Computed values

1. Ti4FeCo5 (P4/mmm): r2SCAN theoretical band gap 0.0 eV
2. monoclinic Ag2CdSnSe2S2 (C2): G0W0 with spin-orbit coupling theoretical band gap 1.0 eV
3. monoclinic SrCoAs2O7 (P21/c): HSE06 theoretical band gap 4.2 eV
4. Cu2InTeS2 (Cc): HSE06 theoretical band gap 0.0 eV
5. ErPdBi (F-43m): PBEsol+SOC theoretical band gap 0.0 eV
6. orthorhombic Sr6Br7Cl5 (Amm2): HSE06 theoretical band gap 5.9 eV
7. Zr3FeCu (C2/m), (100) surface, 15.7 Å film: optPBE-vdW theoretical band gap 0.0 eV
8. orthorhombic NbRu5 (Cmmm): HSE06 theoretical band gap 0.0 eV
9. tetragonal InGa2P3 (I-4m2), +2.4% biaxial strain in (001), no Poisson relaxation: DD-RSH-CAM theoretical band gap 1.6 eV
10. hexagonal Nb2CP (P63/mmc): PBEsol theoretical band gap 0.0 eV
11. NaAgCoBr4 (I-4): HSE06 theoretical band gap 3.6 eV
12. monoclinic NaBS2O8 (P2/c): HSE06 theoretical band gap 8.2 eV
13. cubic Cs2YPuO6 (Fm-3m): HSE06 theoretical band gap 2.9 eV
14. monoclinic FrRh5S8 (C2/m): HSE06 theoretical band gap 1.4 eV
15. monoclinic Pb2CdSeTe2 (C2/m): HSE06 theoretical band gap 0.7 eV
16. cubic Cd2TiO4 (Fd-3m): r2SCAN theoretical band gap 2.9 eV
17. Cu2ZnSiTe3S (Cm): HSE06 theoretical band gap 1.1 eV
18. rhombohedral MgInGaO4 (R3m): DD-r²SCANH with spin-orbit coupling theoretical band gap 5.0 eV
19. AgAlSnSe4 (I-4): HSE06 theoretical band gap 2.1 eV; vs experiment: AgAlSnSe4 (tetragonal): band gap 1.85 eV
20. monoclinic Cd2Hg2SSe2Te (C2): HISS+SOC theoretical band gap 1.0 eV
21. monoclinic Cs6H3Br2Cl (C2/m): HSE06 theoretical band gap 4.1 eV
22. BaTi5O11 (P21/c): r2SCAN theoretical band gap 3.1 eV
23. tetragonal Zr2GaSb3 (P-4m2): HSE06 theoretical band gap 0.0 eV
24. orthorhombic ZnSnAsP (I212121): HSE06 theoretical band gap 1.1 eV